We ran r²SCAN on HgZnTeS [R3m] and found that its net magnetic moment is 0.00 μB per formula unit.

When Ca4Ga3 [P4/mmm] is calculated with r²SCAN, the magnetic moment per formula unit is 0.93 μB.

When TiMoReS6 [P3m1] is calculated with PBEsol+SOC, the total spin moment per formula unit is 0.29 μB.

When Cu2Au2O3 [I41/amd] is calculated with r²SCAN, the magnetic moment is 0.00 μB per formula unit.

When Hf3OsC2 [P-3m1] is calculated with r²SCAN, the total magnetic moment is 0.2 μB/formula unit.

We ran rev-vdW-DF2 on Cr4OS3I4 [Pmm2] (remark: another spin order may be lower) and found that its net magnetic moment is 12.0 μB/formula unit.

We ran r²SCAN on CuInTe2 [I-42d] and found that its magnetic moment is 0.00 μB per formula unit.

When BaV6O11 [P63/mmc] is calculated with HSEsol, the net magnetic moment per f.u. is 10.00 μ_B.